Computed values

Within PET-OMat-S (machine-learned potential), Ag3In (space group C2/m, monoclinic) is found to have a unit cell volume (Z = 4) of 308.2 Å³.
Pt4NiCu5 (space group P4/mmm, tetragonal) was studied in EAM (force field) (remark: doubtful: it relaxed to a cell whose proportions differ from the given one's by over 8%), where its unit cell volume equals 124.8 Å³ and its number of formula units Z equals 1.